DFT results

formula, space group, method, result
hexagonal Ta-Fe compound Ta4Fe3, P6/mmm, r²SCAN with spin–orbit coupling, local orbital moment on Fe for spin quantisation along the c axis 0.042 μB; orbital magnetic moment of iron with spins along the a axis 0.073 μB
rhombohedral Sc-Fe-Ga compound Sc2Fe3Ga, R-3m, r²SCAN with spin–orbit coupling, local orbital moment on Sc for spin quantisation along the c axis -0.003 μB; orbital magnetic moment of scandium with spins along the a axis -0.001 μB
tetragonal copper manganese gallium sulfide (Cu2MnGaS4), I-42m, r²SCAN with spin–orbit coupling, local orbital moment on Cu for spin quantisation along the c axis 0.019 μB; local orbital moment on S for spin quantisation along the c axis -0.001 μB; orbital magnetic moment of copper with spins along the a axis 0.027 μB; orbital magnetic moment of sulfur with spins along the a axis -0.002 μB
triclinic magnesium chromium fluoride (MgCr2F12), P-1, r²SCAN with spin–orbit coupling, orbital moment μL of Cr for spins parallel to [0.91 1 −0.29] -0.009 μB; orbital moment μL of Cr for spins parallel to [0.96 1 0.97] -0.033 μB
Ta4Co4Ir5, I4/m, r²SCAN with spin–orbit coupling, local orbital moment on Co for spin quantisation along the c axis 0.068 μB; orbital magnetic moment of cobalt with spins along the a axis 0.072 μB
rhombohedral barium zinc fluoride (BaZnF6), R-3m, r²SCAN with spin–orbit coupling, local orbital moment on Zn for spin quantisation along the c axis 0.022 μB; orbital magnetic moment of zinc with spins along the a axis 0.025 μB
monoclinic Mn-Pd-Au compound Mn2Pd2Au, C2/m, r²SCAN with spin–orbit coupling, orbital magnetic moment of palladium with spins along the b axis 0.002 μB; orbital magnetic moment of gold with spins along the b axis 0.003 μB
Zr2Co2Al, Cmmm, r²SCAN with spin–orbit coupling, local orbital moment on Co for spin quantisation along the c axis 0.037 μB; orbital magnetic moment of cobalt with spins along the b axis 0.038 μB
VCrNiIr, Pmmm, r²SCAN with spin–orbit coupling, orbital magnetic moment of vanadium with spins along the a axis 0.002 μB; orbital magnetic moment of chromium with spins along the a axis 0.019 μB; orbital magnetic moment of nickel with spins along the a axis 0.000 μB; orbital magnetic moment of vanadium with spins along the b axis -0.017 μB
tetragonal Zr-Fe-Co compound Zr2FeCo, P4/mmm, r²SCAN with spin–orbit coupling, local orbital moment on Co for spin quantisation along the c axis 0.050 μB; orbital magnetic moment of cobalt with spins along the a axis 0.049 μB
NbVGa, Imma, r²SCAN with spin–orbit coupling, local orbital moment on V for spin quantisation along the c axis -0.018 μB
tetragonal W-Mn-Rh compound WMnRh6, P4/mmm, r²SCAN with spin–orbit coupling, local orbital moment on W for spin quantisation along the c axis 0.000 μB; orbital magnetic moment of tungsten with spins along the a axis -0.007 μB